First-principles data

With optB88-vdW, we obtain for rhombohedral Zn$_{4}$CdSe$_{2}$Te$_{3}$ [R3m] a cell volume V (hexagonal axes) of 862.9 Å³ and a number of atoms in the cell of 30.
With r²SCAN, we obtain for Sn2Nb3O9 [I23] a unit-cell volume of 773.9 Å³ and a number of atoms in the cell of 56.
Calculations on triclinic SiGeO$_{4}$ [P1] with r²SCAN yield a volume of the conventional unit cell of 185.5 Å³ and a number of formula units Z of 2.
Calculations on olivine-type SnMg$_{2}$Se$_{4}$ with HSE06 yield a volume of the unit cell of 709.2 Å³, a number of atoms in the cell of 28 and a volume per atom of 25.33 Å³.
With r²SCAN+D4, we obtain for ZnSe2O5 [Pbcn] a unit cell volume (32 atoms) of 424.3 Å³.
Calculations on monoclinic AlGa$_{3}$AsN$_{3}$ [Pm] with r²SCAN yield a unit-cell volume (8 atoms) of 109.7 Å³.
Calculations on orthorhombic La$_{3}$CP [Cmcm] with r²SCAN+SOC yield a unit cell volume of 496.8 Å³ and a number of formula units Z of 4.
With rVV10, we obtain for triclinic C$_{32}$H$_{26}$N$_{2}$O$_{4}$ [P$\bar{1}$] a volume of the unit cell (Z = 1) of 552.8 Å³.